DFT results

B1 hafnium carbide, (100)-oriented surface, sites: 1 by RPA, on RPBE's structures => adsorption energy of N in the RPA 0.28 eV